With PBEsol, we obtain for tetragonal Sr2SiPtO6 (No. 87) a lowest q = 0 optical phonon frequency ν_opt (minus sign if imaginary) of 76.09 1/cm.